Calculated properties

According to r²SCAN+rVV10, sodium metaantimonite (Pca21) has a net magnetic moment of 0.00 μB/formula unit.
According to r2SCAN meta-GGA, Ni3SnS4 (C2) has a net magnetic moment of 0.00 μB/formula unit.
According to HSE06 hybrid DFT, Pd2Si (P-62m) has a net magnetic moment of 0.21 μB/formula unit.
According to r2SCAN meta-GGA, Ag4Au4As (I4/mmm) has a net magnetic moment of 0.00 μB/formula unit.
At the r2SCAN meta-GGA level, CsLiF2 (C2/c) shows a net magnetic moment of 0.00 μB/formula unit.
At the r2SCAN meta-GGA level, TiCoRhSn (F-43m) shows a net magnetic moment of 2.0 μB/formula unit.
At the r²SCAN+U level, Sm7Mn9O28 (Pm) (remark: 4f moments left out) shows a net magnetic moment of 28.00 μB/formula unit.
At the r2SCAN meta-GGA level, NdRuSi2 (P21/m) (remark: 4f moments left out) shows a net magnetic moment of 0.00 μB/formula unit.